DFT results

r²SCAN predicts that Ba3SrCu4O8 [Cm] (+2% biaxial strain in the (010) plane) has a mean in-plane normal stress in the tension-positive convention of 3.311 GPa.